DFT results

| Formula | Symmetry | System | Functional | Remark | Result |
|---|---|---|---|---|---|
| CrO₂F₂ | P2₁/c, no. 14 | (100)-oriented surface, outermost layer O, subsurface O and Cr | r2SCAN+rVV10 | - | O surface-atom displacement along the outward normal, referenced to the slab center 0.02 Å |
| Pt₅Ga₃ | Cmmm, no. 65 | - | r²SCAN | - | imaginary part of the dielectric constant due to interband transitions at 3 eV 15; imaginary part of the dielectric constant due to interband transitions at 5 eV 8.2 |
| PbLaFeSnO₆ | Pc, no. 7 | - | r2SCAN+rVV10 | not the ground state | total magnetic moment per atom 0.50 Bohr magnetons per atom |
| CdBi3N | Pm-3m | - | PBEsol | without LO-TO splitting | top zone-centre optical mode 76 cm-1 |
| Au₂CuGe | P4/mmm, no. 123 | - | r²SCAN | - | Ge NQCC (absolute value) 22.7 MHz; frequency of the uppermost Ge NQR line 3.78 MHz |
| CeTiO₃Br | C2/m, no. 12 | - | r2SCAN+U | - | electron effective mass m_n* (density of states) 9.0 m0; conduction band effective density of states N_c at room temperature 6.7e+20 cm^-3; energy separation to the next conduction band of the same spin 0.20 eV; energy separation to the opposite-spin conduction band minimum 0.03 eV; hole DOS mass m_dh 29 m0; 300 K effective density of valence-band states N_V 3.8e+21 cm^-3 |
| CoAs₂ | P2₁/c, no. 14 | absolute temperature 300 K | r²SCAN | - | κ_L ∥ a (within one 100 nm grain) 15 W/m-K; b-axis κ_ph within one 100 nm crystallite 18 W/m-K; intragrain lattice thermal conductivity along c for a grain size of 100 nm 16 W/m-K |
| ZrWSi | Ima2 | - | PET-MAD-S 1.6 (machine-learned potential) | - | frequency of the lowest Γ-point optical mode (negative values denote imaginary frequencies) 112.2 cm-1 |
| SrYSc4Ga2Si2S2 | Pmmn | - | r²SCAN | - | specific surface energy of the easiest face in its most favourable termination 0.40 J m-2; WF of the most easily formed facet in its most stable termination 1.47 eV |
| C16H30NiO6 | P-1 | - | r2SCAN+rVV10 | - | E_above_hull 115 meV atom⁻¹; cohesive energy per atom 4.42 eV per atom; calculated density 1.47 g/cc |
| CrPoO₂ | R3̄m, no. 166 | - | r2SCAN+U | - | magnetic polarization J 0.63 T; Fermi-level spin polarization 32 % |
| Zr₂MoAl₃ | R3̄m, no. 166 | - | r²SCAN | - | volume 17.9 Å³ per atom |
| AgInGaBi | F-43m | - | r²SCAN | - | imaginary part of the dielectric constant due to interband transitions at 3 eV 10; imaginary part of the dielectric constant due to interband transitions at 5 eV 2.4 |
| Ba₃Mg₇Ga₄ | C2/m, no. 12 | - | r²SCAN | - | imaginary part of the dielectric constant due to interband transitions at 3 eV 11; imaginary part of the dielectric constant due to interband transitions at 5 eV 3.2 |
| Ni₃As | Cmcm, no. 63 | - | r²SCAN | - | heat of formation -0.15 eV per atom |
| Bi₆SeO₁₂ | R3̄, no. 148 | Pb_Bi center | r2SCAN with HSE06 band edges | - | transition level (−1/+1) above E_v 1.10 eV; transition level (−1/+1) below E_c 1.92 eV |
| Sr₂WN₃ | P1̄, no. 2 | absolute temperature 300 K | r²SCAN | - | κ_L ∥ a (within one 100 nm grain) 2.0 W/m-K; b-axis κ_ph within one 100 nm crystallite 2.4 W/m-K; intragrain lattice thermal conductivity along c for a grain size of 100 nm 2.6 W/m-K |
| D1a WNi₄ | - | - | PBEsol+DMFT | - | largest long-lived d-shell local moment in the paramagnetic state 0.094 Bohr magnetons; largest instantaneous d-shell magnetic moment 1.042 Bohr magnetons; quasiparticle mass renormalisation 1.369 |
| Y2InN | Cmcm | - | r²SCAN | - | plasma frequency 3.39 eV; √⟨v_F²⟩ 5.41 ×10⁵ m/s; bulk resistivity × electron mean free path 24.5 ×10⁻¹⁶ Ω m²; minimum plasma energy ħω_p 2.37 eV; maximum plasma frequency 4.79 eV; resistivity × MFP along the best axis 13.6 ×10⁻¹⁶ Ω m² |
| SrMgCoF₆ | P3̄1c, no. 163 | (101̄0)-oriented surface, outermost layer a half layer of Sr₂F₄, subsurface MgCo | r2SCAN+U | - | calculated E_g,surf 3.94 eV |
| Ag₂In₂TeSe₃ | C2, no. 5 | - | r2SCAN+rVV10 | - | RMS atomic displacement (Ag, a axis, 298 K) 0.200 Å; √⟨u_b²⟩ of Ag at 298 K 0.215 Å; root-mean-square displacement of silver along the c axis at 298 K 0.202 Å; RMS atomic displacement (In, a axis, 298 K) 0.135 Å; √⟨u_b²⟩ of In at 298 K 0.140 Å; root-mean-square displacement of indium along the c axis at 298 K 0.141 Å |
| VFe₂Pd₆ | Fmmm, no. 69 | - | BEEF-vdW | doubtful | total magnetic moment per atom 0.58 Bohr magnetons per atom |
| CsBaYCl₆ | P3̄1c, no. 163 | - | r2SCAN+rVV10 | - | electron band mass 6.20 m0 |
| V₂AlC MAX phase | - | - | PET-OMAD-S (machine-learned potential) | - | volume 11.7 Å³ per atom |